Calculated properties

crystal & space group & system & theory & core-level binding energy referenced to the VBM [eV] \\
\hline
TiGdO3 & Pnma, #62 & Ti 2p3/2 photoelectron line & HSE06 hybrid DFT & 453.75 \\